DFT results

## Pt2CuAl2 (P3m1, trigonal), Co dopant on a Pt site (next to 5 Al, 3 Cu and 3 Pt), 1 in 12
DFT (LDA) results
remark: doubtful: it includes the strain energy of another functional's geometry
substitution energy: 1.1 eV

## Rb2Pb2O3 (R32, rhombohedral)
r²SCAN+rVV10 results
crystallographic density Dx: 6.31 g/cm³
energy above the convex hull of competing phases: 29 meV atom⁻¹
cohesive energy per atom: 3.74 eV atom⁻¹

## Th3Sn (Pm-3m), (100) surface
DFT-PBE results
surface energy per unit area: 1.1 J m-2

## MnPtO4 (Fdd2, orthorhombic)
DFT (r2SCAN) results
ferromagnetic stabilization energy relative to the lowest competing magnetic order: -19 meV per magnetic atom

## WMoC (R3m)
DFT (r2SCAN) results
intrinsic resistivity at 300 K: 13 μΩ-cm

## TiMoAl (P6_3/mmc, hexagonal)
DFT (r2SCAN) results
volume per atom: 16 A^3/atom

## Sr2As (I4/mmm)
DFT (r2SCAN) results
enthalpy of formation: -1.0 eV atom⁻¹

## Ag4Hf3S8 (P4_332, cubic)
DFT (r2SCAN) results
crystallographic density Dx: 6.36 g/cm³
energy above the convex hull of competing phases: 38 meV atom⁻¹

## Sr3PbI4F4 (P4mm)
HSE06+D3 results
enthalpy of formation: -2.7 eV atom⁻¹

## CuAlS2 grown at 700 °C (anion share 1, Cu share 0.5) with Na at a doping level of 10^18.8 cm⁻³
VASP (PBEsol with hybrid band edges) results
acceptor binding energy: 0.215 eV
log10 of the compensating charge concentration in cm⁻³: 17.88
μ − μ_sat: -0.0855 eV

## Sr2CaSnSe4 (Cm, monoclinic)
DFT (r2SCAN) results
energy above the convex hull of competing phases: 13 meV atom⁻¹

## LaAuBi2 (P4/nmm)
r²SCAN+rVV10 results
enthalpy of formation: -0.7 eV atom⁻¹